First-principles data

orthorhombic AgCNS [Pnnm], -2% uniaxial strain along [001] / AM05 / calculated smallest valence-to-conduction band gap at the same k-point: 2.610 eV
ordered AlP₀.₈Sb₀.₂ [I4̄] / r²SCAN / calculated smallest valence-to-conduction band gap at the same k-point: 2.010 eV
cadmium zirconate (CdZrO₃) [Pnma], at the lattice parameters of CaZrO₃ / GW (G0W0@r2SCAN) / calculated smallest valence-to-conduction band gap at the same k-point: 3.783 eV
Mg2C3 [Pnnm], -2.4% biaxial strain in the (001) plane / BEEF-vdW / calculated smallest valence-to-conduction band gap at the same k-point: 3.033 eV
ordered Mg₀.₂Cd₀.₄Hg₀.₄S [R3m], pressure: 6 GPa / r²SCAN / calculated smallest valence-to-conduction band gap at the same k-point: 0.959 eV
Zn₂MgS₃ [Pmn2₁] / DD-PBE0 / calculated smallest valence-to-conduction band gap at the same k-point: 3.936 eV
CaO2 [C2/c], -4.5% biaxial strain in the (001) plane / evGW@r2SCAN / calculated smallest valence-to-conduction band gap at the same k-point: 7.353 eV
Mg₂SrCs₂S₄ [C2/m] / DD-PBE0 / calculated smallest valence-to-conduction band gap at the same k-point: 4.633 eV
ordered MoS₁.₅Se₀.₅ [R3m] / GFN1-xTB (tight binding) (remark: doubtful: it relaxed to a cell whose proportions differ from the given one's by over 8%) / calculated smallest valence-to-conduction band gap at the same k-point: 0.364 eV
BiCsTe₂ [R3m] / evGW0@PBEsol / calculated smallest valence-to-conduction band gap at the same k-point: 1.992 eV
SrBaKO₆At [F4̄3m] / DD-PBE0 / calculated smallest valence-to-conduction band gap at the same k-point: 4.136 eV
MgLuNO [P4/mmm], (110) plane strained biaxially by +3% / rSCAN / calculated smallest valence-to-conduction band gap at the same k-point: 1.314 eV
ordered CsAl₀.₅In₀.₅C₂O₆ [P1̄] / evGW0@r2SCAN / calculated smallest valence-to-conduction band gap at the same k-point: 7.308 eV
Ga₃PAsSb [P3m1] / HSEsol / calculated smallest valence-to-conduction band gap at the same k-point: 0.229 eV
WLi₈Se₃O₁₆ [P2] / mBJ / calculated smallest valence-to-conduction band gap at the same k-point: 4.224 eV
Zn₃BeSSe₃ [P3m1] / PBEsol+D3(BJ) / calculated smallest valence-to-conduction band gap at the same k-point: 1.702 eV